{"compound": "C14H10CdN6Zn", "space_group": "Cccm", "method": "r2SCAN+rVV10", "distance to the convex hull [meV/atom]": 254, "E_coh [eV per atom]": 5.03, "ρ [g/cm3]": 1.67}
{"compound": "Li2BaTiS4", "space_group": "I-42m", "method": "r²SCAN", "distance to the convex hull [meV/atom]": 19, "E_coh [eV per atom]": 4.49, "ρ [g/cm3]": 2.94}
{"compound": "C10H24GaN3", "space_group": "P-1", "method": "r2SCAN+rVV10", "distance to the convex hull [meV/atom]": 160, "E_coh [eV per atom]": 4.07, "ρ [g/cm3]": 1.41}
{"compound": "Mn2FeCr3O8", "space_group": "R-3m", "method": "r2SCAN+U", "distance to the convex hull [meV/atom]": 3, "ρ [g/cm3]": 4.91}
{"compound": "CuAu-type In0.5Ga0.5As", "method": "r2SCAN+rVV10", "distance to the convex hull [meV/atom]": 23, "E_coh [eV per atom]": 3.33, "ρ [g/cm3]": 5.50}
{"compound": "C20H15NO", "space_group": "P-1", "method": "r2SCAN+rVV10", "distance to the convex hull [meV/atom]": 191, "E_coh [eV per atom]": 5.34, "ρ [g/cm3]": 1.41}
{"compound": "CsKAl2Cl8", "space_group": "R-3", "method": "r2SCAN+rVV10", "distance to the convex hull [meV/atom]": 7, "E_coh [eV per atom]": 3.75, "ρ [g/cm3]": 2.37}
{"compound": "C5H5CoN2S2", "space_group": "P2_1/c", "method": "r2SCAN+rVV10", "distance to the convex hull [meV/atom]": 399, "E_coh [eV per atom]": 4.60, "ρ [g/cm3]": 2.07}
{"compound": "K6Tl2Sb3", "space_group": "C2/c", "method": "r2SCAN+rVV10", "distance to the convex hull [meV/atom]": 0.0, "E_coh [eV per atom]": 2.21, "ρ [g/cm3]": 4.17, "formation energy with SOC [eV per atom]": -0.520}
{"compound": "PbCo3(P2O7)2", "space_group": "P21/c", "method": "r2SCAN+U", "distance to the convex hull [meV/atom]": 0.0, "ρ [g/cm3]": 4.71, "formation energy with SOC [eV per atom]": -2.156}
{"compound": "FeSi-type RuGe", "method": "r²SCAN", "distance to the convex hull [meV/atom]": 7, "E_coh [eV per atom]": 5.35, "ρ [g/cm3]": 10.09}
{"compound": "Ag3Sc3NpS8", "space_group": "R-3m", "method": "r²SCAN", "distance to the convex hull [meV/atom]": 34, "E_coh [eV per atom]": 4.73, "ρ [g/cm3]": 5.05}
{"compound": "NaTlTeF6", "space_group": "P-31c", "method": "r²SCAN", "distance to the convex hull [meV/atom]": 94, "E_coh [eV per atom]": 3.48, "ρ [g/cm3]": 4.44, "formation energy with SOC [eV per atom]": -2.258}
{"compound": "CsKPuBr6", "space_group": "Cc", "method": "r2SCAN+U", "distance to the convex hull [meV/atom]": 18, "ρ [g/cm3]": 4.40}
{"compound": "LiCl3", "space_group": "P21/m", "method": "r2SCAN+rVV10", "distance to the convex hull [meV/atom]": 57, "E_coh [eV per atom]": 2.50, "ρ [g/cm3]": 2.12}
{"compound": "LuMoO4Br", "space_group": "P-1", "method": "r²SCAN", "distance to the convex hull [meV/atom]": 0.0, "E_coh [eV per atom]": 5.83, "ρ [g/cm3]": 5.72}
{"compound": "SrCo3(PO4)3", "space_group": "Imma", "method": "r2SCAN+U", "distance to the convex hull [meV/atom]": 0.0, "ρ [g/cm3]": 4.05}
{"compound": "Li3Sc2NpSe6", "space_group": "C2/m", "method": "r²SCAN", "distance to the convex hull [meV/atom]": 17, "E_coh [eV per atom]": 4.48, "ρ [g/cm3]": 5.16, "formation energy with SOC [eV per atom]": -1.775}
{"compound": "CePtBi", "space_group": "F-43m", "method": "r2SCAN+rVV10", "distance to the convex hull [meV/atom]": 0.0, "E_coh [eV per atom]": 5.42, "ρ [g/cm3]": 11.34, "formation energy with SOC [eV per atom]": -1.022}
{"compound": "KLi2AsO4", "space_group": "I-42m", "method": "r²SCAN", "distance to the convex hull [meV/atom]": 40, "E_coh [eV per atom]": 4.26, "ρ [g/cm3]": 3.22}
{"compound": "KInSbH", "space_group": "R3m", "method": "r2SCAN+rVV10", "distance to the convex hull [meV/atom]": 24, "E_coh [eV per atom]": 2.54, "ρ [g/cm3]": 4.01, "formation energy with SOC [eV per atom]": -0.367}
{"compound": "LiScGeSe3", "space_group": "P2_1/m", "method": "r2SCAN+rVV10", "distance to the convex hull [meV/atom]": 26, "E_coh [eV per atom]": 4.28, "ρ [g/cm3]": 4.53}
{"compound": "CsEuAsS3", "space_group": "P2_1/c", "method": "r2SCAN+rVV10", "distance to the convex hull [meV/atom]": 12, "E_coh [eV per atom]": 3.96, "ρ [g/cm3]": 4.54}
{"compound": "NaCoPuCl6", "space_group": "P-31c", "method": "r2SCAN+U", "distance to the convex hull [meV/atom]": 33, "ρ [g/cm3]": 3.81}